We ran r²SCAN+U on MnTiV2O6 [No. 1] and found that its nearest neighbours (Ti–O) is 1.89 Å, its nearest neighbours (V–O) is 1.92 Å and its nearest neighbours (Mn–O) is 2.06 Å.